Computed values

compound & space group & functional & result \\
\hline
Ba2CrTaSe6 & C2/m, no. 12 & r2SCAN+rVV10 & spacing between the uppermost valence band and the next one of like spin 0.03 eV \\
PbCrVO5 & C2/c, no. 15 & r2SCAN+U & spacing between the uppermost valence band and the next one of like spin 0.03 eV \\
K3Na3CoF8 & R-3m, no. 166 & r2SCAN+U & spacing between the uppermost valence band and the next one of like spin 0.00 eV; energy separation between the spin-up and spin-down valence-band maxima 0.81 eV \\
K3Mn2SnCl9 & P-3m1, no. 164 & r2SCAN+U+rVV10 & spacing between the uppermost valence band and the next one of like spin 1.08 eV \\
WTeBr9 & P21/m, no. 11 & r2SCAN+U+rVV10 & spacing between the uppermost valence band and the next one of like spin 0.08 eV \\
magnesium manganese(III) oxide & Cm, no. 8 & r2SCAN+U & spacing between the uppermost valence band and the next one of like spin 0.14 eV \\
BaEuAg2Te2F2 & P4mm, no. 99 & r2SCAN & spacing between the uppermost valence band and the next one of like spin 0.00 eV; energy separation between the spin-up and spin-down valence-band maxima 1.28 eV \\
Cu3MnSe2S2 & Cmm2, no. 35 & r2SCAN & spacing between the uppermost valence band and the next one of like spin 0.09 eV \\
Cs2ZnMnF6 & Fm-3m & r2SCAN+U & spacing between the uppermost valence band and the next one of like spin 0.28 eV \\
Rb4FeSbCl12 & P4/mmm, no. 123 & r2SCAN+U+rVV10 & spacing between the uppermost valence band and the next one of like spin 0.08 eV \\
RaCoO3 & P63/mmc & r2SCAN+U & spacing between the uppermost valence band and the next one of like spin 0.25 eV \\
BaRuCl6 & C2/c, no. 15 & r2SCAN+rVV10 & spacing between the uppermost valence band and the next one of like spin 0.03 eV \\
Co5O8 & C2, no. 5 & r2SCAN+U & spacing between the uppermost valence band and the next one of like spin 0.01 eV \\
Rb2CeNpS6 & Fm-3m, no. 225 & r2SCAN+rVV10 & spacing between the uppermost valence band and the next one of like spin 0.00 eV \\
NiCoGeO4 & P4122, no. 91 & r2SCAN+U & spacing between the uppermost valence band and the next one of like spin 0.13 eV \\
NaLi2PuBr6 & R3, no. 146 & r2SCAN+rVV10 & spacing between the uppermost valence band and the next one of like spin 0.21 eV; energy separation between the spin-up and spin-down valence-band maxima 1.67 eV \\
Rb3Pb2NiF9 & P-3m1, no. 164 & r2SCAN+U & spacing between the uppermost valence band and the next one of like spin 0.30 eV \\
CaMg14NiO16 & P4/mmm, no. 123 & r2SCAN+U & spacing between the uppermost valence band and the next one of like spin 0.11 eV \\
Ba3Fe10SnO20 & C2/m & r2SCAN+U & spacing between the uppermost valence band and the next one of like spin 0.00 eV \\
AgIrF6 & R-3, no. 148 & r2SCAN & spacing between the uppermost valence band and the next one of like spin 0.12 eV \\
LiTl2MnBr5 & Cmc21 & r2SCAN+U+rVV10 & spacing between the uppermost valence band and the next one of like spin 0.29 eV \\
Tl2ZnCoF6 & Fm-3m, no. 225 & r2SCAN+U & spacing between the uppermost valence band and the next one of like spin 0.00 eV \\
NaYMnBr6 & P-31c, no. 163 & r2SCAN+U+rVV10 & spacing between the uppermost valence band and the next one of like spin 0.00 eV \\
ZnFeO(BO3) & Pmc21, no. 26 & r2SCAN+U & spacing between the uppermost valence band and the next one of like spin 0.00 eV \\
YNiNpO6 & P-31c, no. 163 & r2SCAN+U & spacing between the uppermost valence band and the next one of like spin 0.08 eV \\
LiY2PtO6 & P21/c, no. 14 & r2SCAN & spacing between the uppermost valence band and the next one of like spin 0.00 eV \\
AgTeO4 & P21/c, no. 14 & r2SCAN & spacing between the uppermost valence band and the next one of like spin 0.00 eV \\
CoPtSbO6 & P42nm, no. 102 & r2SCAN+U & spacing between the uppermost valence band and the next one of like spin 0.00 eV \\
Mg2PuN3 & Pnma, no. 62 & r2SCAN & spacing between the uppermost valence band and the next one of like spin 0.04 eV \\
uranium(V) oxide & C2/c, no. 15 & r2SCAN+U & spacing between the uppermost valence band and the next one of like spin 0.00 eV; energy separation between the spin-up and spin-down valence-band maxima 0.15 eV \\
LaTi4(PO4)6 & P1 & r2SCAN+U & spacing between the uppermost valence band and the next one of like spin 2.83 eV; energy separation between the spin-up and spin-down valence-band maxima 2.86 eV \\
K2VBr5 & C2, no. 5 & r2SCAN+U+rVV10 & spacing between the uppermost valence band and the next one of like spin 0.01 eV \\